Calculated properties

When the junction between In₀.₁₂₅Ga₀.₈₇₅As₀.₁₂₅Sb₀.₈₇₅ and InAlAs (In content 56.25%) on a (001) In₀.₅₅Ga₀.₄₅As substrate is calculated with HSE06 + spin-orbit coupling, the electron barrier from the first layer into the second is -0.283 eV, the hole barrier from the first layer into the second is 1.06 eV, the computed first layer's gap is 0.518 eV and the computed second layer's gap is 1.29 eV.

When In0.75Ga0.25As/Al0.375Ga0.625As0.5625Sb0.4375 on In0.75Ga0.25As(001) is calculated with HSE06 + spin-orbit coupling, the electron barrier from the first layer into the second is 0.828 eV, the hole barrier from the first layer into the second is -0.220 eV, the computed first layer's gap is 0.423 eV and the computed second layer's gap is 1.032 eV.

When the junction between Al₀.₈₇₅Ga₀.₁₂₅As₀.₄₃₇₅P₀.₅₆₂₅ and GaAs on a (001) GaAs substrate is calculated with HSE06 + spin-orbit coupling, the electron barrier from the first layer into the second is 0.110 eV, the hole barrier from the first layer into the second is -0.695 eV, the computed first layer's gap is 1.890 eV and the computed second layer's gap is 1.304 eV.

We ran HSE06 + spin-orbit coupling on the junction between SiGe (Ge content 18.75%) and SiGe (Ge content 75%) on a (001) Si₀.₂₅Ge₀.₇₅ substrate and found that its electron barrier from the first layer into the second is 0.546 eV, its hole barrier from the first layer into the second is -0.306 eV, its computed first layer's gap is 0.684 eV and its computed second layer's gap is 0.925 eV.

We ran HSE06 + spin-orbit coupling on the junction between AlAsSb (Sb content 50%) and GaAsSb (Sb content 50%) on a (001) GaP₀.₁₂₅Sb₀.₈₇₅ substrate and found that its electron barrier from the first layer into the second is -0.498 eV, its hole barrier from the first layer into the second is -0.494 eV, its computed first layer's gap is 1.437 eV and its computed second layer's gap is 0.445 eV.

We ran HSE06 + spin-orbit coupling on the junction between Ge and SiGe (Ge content 15.625%) on a (001) Si₀.₃₁₂₅Ge₀.₆₈₇₅ substrate and found that its electron barrier from the first layer into the second is -0.590 eV, its hole barrier from the first layer into the second is 0.611 eV, its computed first layer's gap is 0.699 eV and its computed second layer's gap is 0.721 eV.

We ran a dielectric-dependent hybrid + spin-orbit coupling on the junction between La₀.₅Bi₀.₅Al₀.₇₅Sc₀.₂₅O₃ and BaTiO₃ on a (001) SrTiO₃ substrate (remark: this method failed a lab check: barrier for electrons) and found that its electron barrier from the first layer into the second is -1.187 eV.

We ran HSE06 + spin-orbit coupling on In0.1875Ga0.8125As0.375Sb0.625/InAs on InAs(001) and found that its electron barrier from the first layer into the second is -0.477 eV, its hole barrier from the first layer into the second is 0.465 eV, its computed first layer's gap is 0.312 eV and its computed second layer's gap is 0.300 eV.

When the junction between Al₀.₈₁₂₅Ga₀.₁₈₇₅As₀.₈₇₅Sb₀.₁₂₅ and GaAs on a (110) GaAs substrate is calculated with HSE06 + spin-orbit coupling, the electron barrier from the first layer into the second is -0.128 eV, the hole barrier from the first layer into the second is -0.182 eV, the computed first layer's gap is 1.614 eV and the computed second layer's gap is 1.304 eV.

We ran HSE06 + spin-orbit coupling on the junction between InAlAs (In content 31.25%) and In₀.₇₅Al₀.₂₅As₀.₇₅P₀.₂₅ on a (110) InP substrate and found that its electron barrier from the first layer into the second is -0.378 eV, its hole barrier from the first layer into the second is -0.128 eV, its computed first layer's gap is 1.633 eV and its computed second layer's gap is 1.126 eV.

We ran HSE06 + spin-orbit coupling on the junction between SiGe (Ge content 31.25%) and SiGe (Ge content 50%) on a (001) Si₀.₅Ge₀.₅ substrate and found that its electron barrier from the first layer into the second is 0.187 eV, its hole barrier from the first layer into the second is -0.111 eV, its computed first layer's gap is 0.893 eV and its computed second layer's gap is 0.968 eV.

We ran HSE06 + spin-orbit coupling on In0.6875Al0.25Ga0.0625As/Al0.1875Ga0.8125As0.6875Sb0.3125 on GaP0.3125Sb0.6875(001) and found that its electron barrier from the first layer into the second is 0.319 eV, its hole barrier from the first layer into the second is -0.350 eV, its computed first layer's gap is 0.907 eV and its computed second layer's gap is 0.877 eV.

We ran HSE06 + spin-orbit coupling on the junction between InGaAs (In content 43.75%) and In₀.₅Al₀.₃₁₂₅Ga₀.₁₈₇₅P on a (001) GaAs substrate and found that its electron barrier from the first layer into the second is 0.592 eV, its hole barrier from the first layer into the second is 0.822 eV, its computed first layer's gap is 0.784 eV and its computed second layer's gap is 2.20 eV.

We ran HSE06 + spin-orbit coupling on the junction between GaAsP (P content 62.5%) and Al₀.₃₁₂₅Ga₀.₆₈₇₅As₀.₁₈₇₅P₀.₈₁₂₅ on a (001) GaP substrate and found that its electron barrier from the first layer into the second is -0.184 eV, its hole barrier from the first layer into the second is 0.340 eV, its computed first layer's gap is 1.890 eV and its computed second layer's gap is 2.045 eV.

We ran HSE06 + spin-orbit coupling on the junction between Hg₀.₀₆₂₅Zn₀.₆₂₅Cd₀.₃₁₂₅S and Zn₀.₇₅Cd₀.₂₅Se₀.₉₃₇₅Te₀.₀₆₂₅ on a (001) ZnSe substrate and found that its electron barrier from the first layer into the second is 0.118 eV, its hole barrier from the first layer into the second is -0.739 eV, its computed first layer's gap is 2.459 eV and its computed second layer's gap is 1.837 eV.

When Cd0.875Mg0.125Se/ZnTe on ZnTe(110) is calculated with HSE06 + spin-orbit coupling, the electron barrier from the first layer into the second is 1.240 eV, the hole barrier from the first layer into the second is -0.866 eV, the computed first layer's gap is 1.615 eV and the computed second layer's gap is 1.989 eV.

When the junction between ZnCdSe (Zn content 18.75%) and Hg₀.₁₂₅Zn₀.₃₇₅Cd₀.₁₂₅Mg₀.₃₇₅S₀.₁₈₇₅Se₀.₈₁₂₅ on a (001) InP substrate is calculated with HSE06 + spin-orbit coupling, the electron barrier from the first layer into the second is 0.382 eV, the hole barrier from the first layer into the second is 0.287 eV, the computed first layer's gap is 1.46 eV and the computed second layer's gap is 2.13 eV.

We ran HSE06 + spin-orbit coupling on the junction between ZnSTe (Te content 18.75%) and ZnMgS (Zn content 68.75%) on a (001) Hg₀.₂₅Zn₀.₇₅S substrate and found that its electron barrier from the first layer into the second is 0.071 eV, its hole barrier from the first layer into the second is 1.029 eV, its computed first layer's gap is 2.460 eV and its computed second layer's gap is 3.560 eV.

When the junction between InP and In₀.₆₈₇₅Al₀.₃₁₂₅As₀.₅₆₂₅P₀.₄₃₇₅ on a (001) InP substrate is calculated with HSE06 + spin-orbit coupling, the electron barrier from the first layer into the second is 0.156 eV, the hole barrier from the first layer into the second is -0.144 eV, the computed first layer's gap is 1.384 eV and the computed second layer's gap is 1.395 eV.

We ran HSE06 + spin-orbit coupling on Al0.4375Ga0.5625P/AlAs0.0625P0.9375 on Al0.3125Ga0.6875P(001) and found that its electron barrier from the first layer into the second is -0.356 eV, its hole barrier from the first layer into the second is 0.274 eV, its computed first layer's gap is 2.233 eV and its computed second layer's gap is 2.151 eV.

When the junction between Si and SiGe (Ge content 21.875%) on a (001) Si₀.₇₅Ge₀.₂₅ substrate is calculated with HSE06 + spin-orbit coupling, the electron barrier from the first layer into the second is 0.180 eV, the hole barrier from the first layer into the second is -0.118 eV, the computed first layer's gap is 0.961 eV and the computed second layer's gap is 1.02 eV.

When the junction between Na₀.₅Ag₀.₅TaO₃ and LaGaO₃ on a (001) LaGaO₃ substrate is calculated with a dielectric-dependent hybrid + spin-orbit coupling (remark: this method failed a lab check: barrier for electrons), the electron barrier from the first layer into the second is 1.755 eV.

We ran HSE06 + spin-orbit coupling on the junction between AlSb and AlAsSb (Sb content 75%) on a (001) GaSb substrate and found that its electron barrier from the first layer into the second is -0.183 eV, its hole barrier from the first layer into the second is 0.107 eV, its computed first layer's gap is 1.456 eV and its computed second layer's gap is 1.380 eV.

We ran HSE06 + spin-orbit coupling on Ge0.96875Sn0.03125/Si0.5Ge0.5 on Ge(001) and found that its electron barrier from the first layer into the second is -0.304 eV, its hole barrier from the first layer into the second is 0.358 eV, its computed first layer's gap is 0.614 eV and its computed second layer's gap is 0.668 eV.